Calculations on Cs10MnGa9O20(OH)4 in #1 with DD-RSH-CAM with spin-orbit coupling yield a calculated DD-RSH-CAM direct–fundamental gap difference Eg,dir − Eg of 0.00 eV.